Within PBEsol+DMFT, tetragonal TiRhCu₂ in I4/mmm, no. 139 is found to have an electronic specific-heat coefficient γ of 4.492 mJ/(mol K²).
NiAs-type RhBi in P6₃/mmc, no. 194 was studied in PET-OMAD-S (machine-learned potential), where its lowest optical phonon frequency at Γ (imaginary shown as negative) equals 108.2 cm⁻¹, its average linear thermal expansion coefficient at 300 K equals 11.77 ×10⁻⁶ K⁻¹, its linear thermal expansion coefficient perpendicular to the c axis at 300 K equals 13.82 ×10⁻⁶ K⁻¹, its linear thermal expansivity along c at 300 K equals 7.662 ×10⁻⁶ K⁻¹, its mode-averaged Grüneisen parameter at T = 300 K equals 2.269 and its constant-pressure heat capacity (Cp) at 300 K equals 49.66 J/(mol K).
LaCoAl6 in P4/mmm was studied in DFT-PBEsol, where its lowest optical phonon frequency at Γ (imaginary shown as negative) equals 87.04 cm⁻¹, its average linear thermal expansion coefficient at 300 K equals 10.99 ×10⁻⁶ K⁻¹, its mode-averaged Grüneisen parameter at T = 300 K equals 1.472, its constant-pressure heat capacity (Cp) at 300 K equals 183.12 J/(mol K) and its standard entropy at 298.15 K equals 213.60 J/(mol K).
Within PBEsol+DMFT, orthorhombic LaRhC₂ in Amm2, no. 38 is found to have an electronic specific-heat coefficient γ of 1.920 mJ/(mol K²).
orthorhombic YRu₂BP in Cmcm, no. 63 was studied in PBEsol+DMFT, where its electronic specific-heat coefficient γ equals 5.700 mJ/(mol K²).
Ti₅₆Co₄₄ glass (at.%) was studied in DFT-r2SCAN (remark: a learned potential made the glass), where its S_vib(300 K) equals 3.73 k_B per atom and its zero-point energy per atom equals 34.5 meV atom⁻¹.
orthorhombic ThRuAl in Pnma, no. 62 was studied in DFT-r2SCAN, where its convex hull distance ΔE_hull equals 0.0 meV atom⁻¹, its cohesive energy per atom equals 5.96 eV per atom, its N(EF) equals 0.49 per eV per atom, its bare Sommerfeld coefficient equals 3.45 mJ/(mol K²), its density ρ equals 9.90 g/cm3 and its formation energy per atom including spin-orbit coupling equals -0.694 eV per atom.
Within DFT-r2SCAN, Cr2Ru3Ir3 in Pm is found to have a convex hull distance ΔE_hull of 17 meV atom⁻¹, a cohesive energy per atom of 6.04 eV per atom, a N(EF) of 0.71 per eV per atom, a bare Sommerfeld coefficient of 13.36 mJ/(mol K²), a density ρ of 15.02 g/cm3 and a formation energy per atom including spin-orbit coupling of -0.142 eV per atom.
Within DFT-r2SCAN, cubic Cr₂₃C₆ in Fm3̄m, no. 225 is found to have an isochoric molar heat capacity at 50 K of 55 J/(mol K), an isochoric molar heat capacity at 100 K of 249 J/(mol K), an isochoric molar heat capacity at 200 K of 496 J/(mol K), an isochoric molar heat capacity at 298 K of 597 J/(mol K), an isochoric molar heat capacity at 600 K of 687 J/(mol K) and an isochoric molar heat capacity at 1000 K of 710 J/(mol K). In the lab, it shows a heat capacity of 629 J/(mol K) (298.15 K, low-temperature calorimetry).
tetragonal Zr₄CuAl in I422, no. 97 was studied in DFT-r2SCAN, where its convex hull distance ΔE_hull equals 28 meV atom⁻¹, its cohesive energy per atom equals 5.28 eV per atom, its N(EF) equals 0.68 per eV per atom, its bare Sommerfeld coefficient equals 9.54 mJ/(mol K²) and its density ρ equals 6.32 g/cm3.
Within r2SCAN, quasi-harmonic to first order, at constant pressure, with the electrons' part, if any, ZnFeCrO4 in Imma is found to have a heat capacity at constant pressure at 300 K (r2SCAN) of 134.4 J/(mol K).
tetragonal SrIn₂Al₂ in I4/mmm, no. 139 was studied in DFT-r2SCAN, where its convex hull distance ΔE_hull equals 74 meV atom⁻¹, its cohesive energy per atom equals 3.05 eV per atom, its N(EF) equals 0.24 per eV per atom, its bare Sommerfeld coefficient equals 2.80 mJ/(mol K²) and its density ρ equals 4.86 g/cm3.